Computed values

Cd4Al6O12Se (space group I-43m)
functional: r2SCAN
electron effective mass for density of states calculations: 0.38 m_0
effective density of states for electrons at T = 300 K: 5.8e+18 cm⁻³
energy separation to the next conduction band: 2.81 eV
valence-band hole effective mass: 22 m_0
effective hole mass for density of states calculations: 32 m_0
N_v at 300 K: 4.6e+21 cm⁻³

Sc-Rh-In compound Sc4Rh2In5 (space group P2/m, no. 10)
functional: r2SCAN
number of electrons in occupied 5p states per In atom: 2.2
normalized first moment of the occupied In 5p projected density of states about E_F: -2.69 eV